DFT results

Na$_3$USn$_2$S$_6$ (C2/m) by hybrid DFT (HSE06) => computed direct gap E$_g$^dir 1.61 eV